| Compound | Space group | Functional | HSE06 lattice thermal conductivity along the most conductive direction at 300 K [W/mK] |
|---|---|---|---|
| tetragonal AgAlSiTe$_4$ | No. 82 | DFT-HSE06 | 2.42 |
| monoclinic lutetium hafnate | No. 12 | DFT-HSE06 | 5.84 |